compound	symmetry	method	volume of the conventional unit cell [Å³]	number of atoms in the cell
CuNb4N5	P-6m2	DFT-r2SCAN	113.7	10